{"formula": "orthorhombic CdIn₂GeN₄", "sg": "Pmn2₁, #31", "case": "temperature: 300", "xc": "Boltzmann equation in PET-MAD, on a structure that the potential relaxed and DFT didn't", "coherence fraction κC/κL at 300 K (MLIP, BTE) [%]": 0.37, "4ph share of the total scattering rate of heat-carrying phonons at 300 K (phonon BTE with an ML potential) [%]": 6.3, "phonon mean free path at 50% cumulative lattice thermal conductivity at 300 K (BTE, machine-learning potential) [nm]": 264.8, "κ_lat (a axis, 300 K, MLIP-BTE) [W/(m·K)]": 31.40, "lattice thermal conductivity along the b axis at 300 K from the Boltzmann transport equation with a machine-learning potential [W/(m·K)]": 25.20, "phonon thermal conductivity along the c axis at 300 K from the BTE with an ML potential [W/(m·K)]": 30.00}
{"formula": "monoclinic BiOsSe", "sg": "P2₁/c, #14", "observed": "density = 12.54 g/cm³ (arsenopyrite type, 298 K, X-ray density)", "xc": "r2SCAN", "energy above the ground-state hull [meV atom⁻¹]": 205, "cohesive energy [eV per atom]": 4.34, "volumetric mass density [g/cm3]": 12.37, "heat of formation with spin-orbit effects included [eV per atom]": 0.006}
{"formula": "Pnma Ni2Si(001) on Fm-3m ScSb(100)", "xc": "r2SCAN+rVV10", "work per unit area to separate the interface into two free surfaces [J m-2]": 2.13, "minimum atom–atom distance between film and substrate [angstrom]": 2.49, "contact potential difference Φ(Ni₂Si) − Φ(ScSb) [eV]": 0.47}
{"formula": "BiTaO4", "sg": "Pnna", "case": "electrons", "xc": "r2SCAN with spin–orbit coupling", "Seebeck coefficient (1e+18 cm⁻³ doping, 300 K) [μV/K]": -582, "Seebeck coefficient (1e+19 cm⁻³ doping, 300 K) [μV/K]": -384, "Seebeck coefficient (1e+20 cm⁻³ doping, 300 K) [μV/K]": -196, "Seebeck coefficient (1e+21 cm⁻³ doping, 300 K) [μV/K]": -71}
{"formula": "cubic ordered ZnSe₀.₇₅S₀.₂₅", "sg": "P4̄3m, #215", "xc": "r2SCAN", "highest thickness-shear piezoelectric coupling K² [%]": 0.0, "largest effective transverse piezoelectric coefficient of a clamped film [C/m2]": 0.03, "energy harvesting figure of merit in the optimum orientation [GPa]": 0}
{"formula": "La4PdGa3", "sg": "Pmm2", "xc": "r2SCAN", "remark": "metallic, and in good metals electrons carry most of the heat", "Pugh's ratio B/G": 3.03, "longitudinal wave velocity [km s⁻¹]": 3.41, "shear sound velocity [km s⁻¹]": 1.63, "mean sound speed [km s⁻¹]": 1.84, "θD [K]": 182, "minimum lattice thermal conductivity [W/(m·K)]": 0.41}
{"formula": "rhombohedral LiRuO₃", "sg": "R3̄c, #167", "xc": "SevenNet-l3i5 (machine-learned potential)", "formation enthalpy [eV per atom]": -1.23}
{"formula": "orthorhombic SrSc₂O₄ (strontium scandate)", "sg": "Cmcm, #63", "case": "nitrogen substitutional on oxygen", "xc": "r2SCAN, against HSE06's band edges", "donor ionisation energy (EC − ED) [eV]": 3.58, "depth of the defect's deepest level from the nearer band edge [eV]": 1.79, "acceptor CTL w.r.t. VBM [eV]": 1.79, "classical energy barrier to non-radiative capture at the defect [eV]": 0.52, "acceptor-related emission peak energy [eV]": 1.54}
{"formula": "AgCl (silver(I) chloride)", "case": "(001) surface slab, thickness ≈ 8 Å, Na substituted for the outermost Ag", "xc": "LDA", "CBM depth below vacuum [eV]": 2.32}
{"formula": "Ta2Fe4ZnSn", "sg": "P4/mmm", "xc": "r2SCAN+rVV10", "net spin moment [μB per atom]": 0.00}
{"formula": "cubic ZnSe(100)/tetragonal Ga₂AsP(001) [zincblende (100)], fit 4", "xc": "r2SCAN+rVV10", "d_min across the interface [angstrom]": 2.31}
{"formula": "hexagonal Co₂ZrSn", "sg": "P6₃/mmc, #194", "xc": "r2SCAN", "ρ × λ (worst axis) [×10⁻¹⁶ Ω m²]": 54.5}